compound & space group & theory & result \\
\hline
AlCoTm & Cmcm, #63 & DFT (r2SCAN) & unit cell volume (Z = 8) 408.5 Å³ \\
Mg2Hg2Zn & P4/m & DFT (r2SCAN) & conventional cell volume 195.5 Å³; number of atoms in the cell 10 \\
Li4BaAl & R-3m & DFT (r2SCAN) & volume of the conventional unit cell (hexagonal axes, 36 atoms) 956.5 Å³; volume per atom 26.57 Å³ \\
SmYFe6 & R3m & DFT (r2SCAN) & volume of the unit cell (hexagonal axes, Z = 9) 1144 Å³ \\
AlB2As3 & Imm2, #44 & PBEsol+D3(BJ) & cell volume V (12 atoms) 191.8 Å³; volume per atom 15.99 Å³ \\
Ca2ZnGe & Fm-3m & r2SCAN0 & volume of the unit cell (Z = 4) 385.7 Å³; volume per atom 24.10 Å³ \\
beta-silver gallate & - & r2SCANh & cell volume 217.0 Å³; number of formula units Z 4 \\
Ba3SSe2 & P-3m1, #164 & hybrid DFT (HSE06) & conventional cell volume 211.6 Å³; number of formula units Z 1 \\
PdSnSb & F-43m & DFT (r2SCAN) & cell volume (12 atoms) 281.0 Å³ \\
sodium iodide & Fm-3m, #225 & DFT (LDA) & unit cell volume 245.0 Å³; number of formula units Z 4 \\
In2Al3NAs3Sb & Cm, #8 & DFT (r2SCAN) & unit cell volume 454.4 Å³; number of atoms in the cell 20; volume per atom 22.72 Å³ \\
PbCo2Sc & Fm-3m, #225 & rMS-RPBEl & unit cell volume (16 atoms) 251.2 Å³ \\